## ZrGe2O6 [P-31m], (11-20) surface
r²SCAN+rVV10 results
surface formation energy: 1.65 J/m²

## Hf₃CO₄ [Pnma]
DFT-r2SCAN results
density: 11.61 g/cm³
signed distance to the hull of all other phases (positive above): 275 meV per atom
cohesion energy: 7.61 eV per atom

## Ni₂ZnGe [Fm-3m]
DFT-r2SCAN results
mean atoms-in-molecules (AIM) charge on Ni: -0.19 e
mean atoms-in-molecules (AIM) charge on Zn: 0.38 e
mean atoms-in-molecules (AIM) charge on Ge: -0.01 e

## hexagonal WSe₂(0001)/monoclinic CaGa₄O₇(20-1)
r²SCAN+rVV10 with HSE06 band edges results
valence band lineup (WSe₂ measured from CaGa₄O₇): 1.02 eV
conduction band lineup (WSe₂ measured from CaGa₄O₇): -2.05 eV

## AgIn₅ [P4/mmm]
DFT-r2SCAN results
density: 7.77 g/cm³
cohesion energy: 2.47 eV per atom
density of states at the Fermi level: 0.46 per eV per atom

## BiInS₃ [P2₁/m], Er_Bi
r²SCAN+rVV10 with HSE06 band edges results
remark: further charges may be stable; 4f levels left out
(0/2+) transition level above the valence band: 0.14 eV
(0/2+) transition level below the conduction band: 1.83 eV

## LaCo₅P₂ [Immm]
DFT-r2SCAN results
occupation n_5d per La atom: 2.5
La 5d-band center vs. EF (occupied states): -2.94 eV
occupation n_4f per La atom: 0.2
La 4f-band center vs. EF (occupied states): -1.81 eV
occupation n_3d per Co atom: 7.9
Co 3d-band center vs. EF (occupied states): -1.92 eV

## K₃Ca₂PuO₆ [C2/m]
r²SCAN+U results
net spin moment: 0.25 Bohr magnetons per atom

## (100) L21 PrAg₂In surface
DFT-r2SCAN results
surface formation energy: 1.12 J/m²

## Ba4GaN [C2/m]
r²SCAN+rVV10 results
mean Bader atomic volume of barium: 39.9 Å³
mean Bader atomic volume of gallium: 43.7 Å³
mean Bader atomic volume of nitrogen: 20.1 Å³

## Dy on 4H-SiC(000-1)
DFT-r2SCAN results
interfacial energy γ: 0.74 J/m²

## Y₂MgIr₅B₂ [P4/mbm]
DFT-r2SCAN results
ρ × λ (worst axis): 23.8 ×10⁻¹⁶ Ω m²

## Sc7CBr12 [R3], neutral C vacancy, C-rich
r²SCAN+rVV10 results
unrelaxed defect formation energy: 3.32 eV
total magnetic moment change ΔM: 4 Bohr magnetons

## LuCuSn [P6₃mc]
DFT-r2SCAN results
average DOS within approximately ±0.2 eV of the Fermi level: 0.129 states/eV per atom
intraband plasma frequency ωp (isotropic average): 2.356 eV
unscreened plasma energy in the basal plane: 2.654 eV
bare c-axis plasma frequency ωp,c: 1.602 eV
bulk resistivity × MFP, directional mean: 57.47 10⁻¹⁶ Ω m²
ρλ figure of merit for basal-plane transport: 46.58 10⁻¹⁶ Ω m²

## Cs₂ZnGeS₄ [Fddd]
r²SCAN+rVV10 results
E above hull: 0.0 meV per atom
cohesion energy: 3.57 eV per atom
density: 3.67 g/cm³

## Y₅Sn₃Ge [P6₃/mcm]
DFT-r2SCAN results
R at λ = 450 nm: 45 %
R at λ = 550 nm: 49 %
R at λ = 633 nm: 51 %
R at λ = 650 nm: 50 %